In3WO6 (space group P2/c)
functional: r2SCAN meta-GGA
cell volume V: 257.6 Å³
number of atoms in the cell: 20

TiNb2Mo5 (space group I4/mmm)
functional: PET-OMAD-S (machine-learned potential)
cell volume V: 252.4 Å³
number of atoms in the cell: 16

Ba2TiPbO6 (space group P4mm)
functional: MACE-MPA-0 (machine-learned potential)
unit cell volume (Z = 1): 150.5 Å³

Cd2CSe2Br4 (space group P2/m)
functional: r²SCAN+rVV10
unit cell volume (9 atoms): 269.5 Å³

HfTaNbWC4 (space group Cm)
functional: vdW-DF-cx
unit-cell volume (Z = 2): 178.3 Å³
volume per atom: 11.14 Å³

NaBiGa2O6 (space group R3)
functional: r2SCAN meta-GGA
cell volume (hexagonal axes, 30 atoms): 339.3 Å³

Y12O12(CN2)4TeSe (space group P21/m)
functional: r2SCAN meta-GGA
volume of the conventional unit cell: 1144 Å³
number of atoms in the cell: 76
volume per atom: 15.05 Å³

H4MnBi3NS6 (space group R3)
functional: HSE06 hybrid DFT
unit cell volume (hexagonal axes, Z = 3): 915.9 Å³

FePbGeTaO6 (space group F-43m)
functional: BLYP
remark: doubtful
volume of the conventional unit cell (40 atoms): 530.9 Å³

alpha-potassium hydrogen fluoride
functional: DFT-LDA
unit-cell volume: 194.2 Å³
number of formula units Z: 4

BaAg2IrF8 (space group P2/m)
functional: r2SCAN meta-GGA
unit cell volume (Z = 1): 184.4 Å³

Cd2Zn3S3Te2 (space group R3m)
functional: PET-OMAD-S (machine-learned potential)
unit cell volume (hexagonal axes): 742.3 Å³
number of formula units Z: 3

CuIn4Sb4S (space group R3m)
functional: PET-OMat-S (machine-learned potential)
volume of the conventional unit cell (hexagonal axes, Z = 3): 976.3 Å³

GaLuO3 (space group P2/m)
functional: GAM
unit-cell volume: 198.1 Å³
number of formula units Z: 2
volume per atom: 19.81 Å³

copper germanium telluride (space group Cc)
functional: r²SCAN+rVV10
volume of the unit cell: 633.1 Å³
number of atoms in the cell: 24
volume per atom: 26.38 Å³

TiAl3-type TaPd3
functional: HSE06 hybrid DFT
unit cell volume: 120.8 Å³
number of formula units Z: 2

Cd3GeN (space group Pm-3m)
functional: r²SCAN+SOC
unit cell volume: 94.41 Å³
number of atoms in the cell: 5

Ga4PAs3 (space group P-43m)
functional: SOGGA
unit-cell volume: 174.0 Å³
number of atoms in the cell: 8

Ba2TiNbO6 (space group P4/mmm)
functional: DFT-LDA
volume of the conventional unit cell: 128.3 Å³
number of atoms in the cell: 10

H4FeMnO4 (space group P2/m)
functional: DFT-LDA
remark: not the ground state
volume of the conventional unit cell (10 atoms): 75.51 Å³

MnCu4Cd5 (space group P4/mmm)
functional: DFT-LDA
unit cell volume (Z = 1): 148.6 Å³
volume per atom: 14.86 Å³

Sr2Pd4Zn3Sn (space group P-4m2)
functional: r2SCAN meta-GGA
volume of the conventional unit cell: 204.7 Å³
number of atoms in the cell: 10

phase II anhydrous sodium sulfate
functional: r2SCAN meta-GGA
conventional cell volume: 345.0 Å³
number of atoms in the cell: 28

NaAg2SbS4 (space group I-42m)
functional: DFT-LDA
volume of the unit cell: 379.4 Å³
number of formula units Z: 2
volume per atom: 23.71 Å³

LaAu3SiAl (space group P2/m)
functional: DFT (PBE)
volume of the unit cell (6 atoms): 119.2 Å³

Cs2P4O11 (space group P1)
functional: r2SCAN meta-GGA
cell volume (17 atoms): 310.9 Å³

ZnGaSbTe (space group Pmm2)
functional: r²SCAN+rVV10
volume of the unit cell (4 atoms): 113.9 Å³

ferrous orthosilicate (space group Pnma)
functional: r²SCAN+U
unit cell volume (28 atoms): 309.7 Å³
volume per atom: 11.06 Å³

Co4GeSi3 (space group R3)
functional: GFN1-xTB (tight binding)
conventional cell volume (hexagonal axes): 278.5 Å³
number of atoms in the cell: 24
volume per atom: 11.60 Å³

BaCaSn (space group Pnma)
functional: r2SCAN meta-GGA
unit cell volume (Z = 4): 457.8 Å³

Li3Hg (space group Fm-3m)
functional: MS2
unit cell volume (Z = 4): 272.7 Å³

ScInGa2O6 (space group Imm2)
functional: MACE-MPA-0 (machine-learned potential)
unit cell volume (40 atoms): 467.7 Å³